DFT results

Ti4CuAl3 [No. 51] by r2SCAN → Bader volume averaged over Ti sites 12.6 Å^3, Bader volume averaged over Cu sites 19.0 Å^3, Bader volume averaged over Al sites 18.7 Å^3
KZn(HSO4)(SO4)·2H2O [No. 1] by r2SCAN → Bader volume averaged over K sites 20.3 Å^3, Bader volume averaged over Zn sites 8.7 Å^3, Bader volume averaged over H sites 1.8 Å^3, Bader volume averaged over S sites 3.5 Å^3, Bader volume averaged over O sites 16.0 Å^3
SrSn2GeBr8 [P2/m] by r2SCAN+rVV10 → Bader volume averaged over Sr sites 19.7 Å^3, Bader volume averaged over Sn sites 23.5 Å^3, Bader volume averaged over Ge sites 17.8 Å^3, Bader volume averaged over Br sites 39.5 Å^3
V5MoCr6 [No. 65] by r2SCAN → Bader volume averaged over V sites 11.4 Å^3, Bader volume averaged over Mo sites 17.1 Å^3, Bader volume averaged over Cr sites 13.5 Å^3
Ru5Ir [No. 189] by r2SCAN → Bader volume averaged over Ru sites 13.3 Å^3, Bader volume averaged over Ir sites 15.3 Å^3
Ag2Mn2AlS6 [No. 12] by r2SCAN → Bader volume averaged over Ag sites 18.5 Å^3, Bader volume averaged over Mn sites 9.7 Å^3, Bader volume averaged over Al sites 4.5 Å^3, Bader volume averaged over S sites 23.7 Å^3
Sc4Pd2CuAg [No. 166] by r2SCAN → Bader volume averaged over Sc sites 11.3 Å^3, Bader volume averaged over Pd sites 26.8 Å^3, Bader volume averaged over Cu sites 21.5 Å^3, Bader volume averaged over Ag sites 24.5 Å^3
La4YMg5 [P4/mmm] by r2SCAN → Bader volume averaged over La sites 32.8 Å^3, Bader volume averaged over Y sites 24.8 Å^3, Bader volume averaged over Mg sites 30.2 Å^3
Ba2HfIrO6 [R-3m] by r2SCAN → Bader volume averaged over Ba sites 22.6 Å^3, Bader volume averaged over Hf sites 9.8 Å^3, Bader volume averaged over Ir sites 11.8 Å^3, Bader volume averaged over O sites 13.0 Å^3
AgSbSe2 [R-3m] by r2SCAN → Bader volume averaged over Ag sites 19.6 Å^3, Bader volume averaged over Sb sites 22.4 Å^3, Bader volume averaged over Se sites 26.7 Å^3
C5H5AuClOP [No. 43] by r2SCAN+rVV10 → Bader volume averaged over Au sites 27.1 Å^3, Bader volume averaged over H sites 5.2 Å^3, Bader volume averaged over C sites 11.7 Å^3, Bader volume averaged over P sites 14.1 Å^3, Bader volume averaged over O sites 16.2 Å^3, Bader volume averaged over Cl sites 29.9 Å^3
Rb2GaNpBr6 [No. 14] by r2SCAN+U → Bader volume averaged over Rb sites 30.2 Å^3, Bader volume averaged over Ga sites 24.5 Å^3, Bader volume averaged over Np sites 22.1 Å^3, Bader volume averaged over Br sites 43.8 Å^3
Ta4Rh3 [No. 191] by r2SCAN → Bader volume averaged over Ta sites 15.7 Å^3, Bader volume averaged over Rh sites 16.8 Å^3
AgTeO3 [No. 14] by r2SCAN → Bader volume averaged over Ag sites 17.6 Å^3, Bader volume averaged over Te sites 12.4 Å^3, Bader volume averaged over O sites 12.9 Å^3
C7H6ClNO5 [No. 2] by r2SCAN+rVV10 → Bader volume averaged over C sites 9.2 Å^3, Bader volume averaged over H sites 3.7 Å^3, Bader volume averaged over O sites 16.5 Å^3, Bader volume averaged over N sites 6.5 Å^3, Bader volume averaged over Cl sites 28.7 Å^3
LaTaPt2Sn2 [No. 31] by r2SCAN → Bader volume averaged over La sites 22.0 Å^3, Bader volume averaged over Ta sites 16.3 Å^3, Bader volume averaged over Pt sites 26.6 Å^3, Bader volume averaged over Sn sites 24.5 Å^3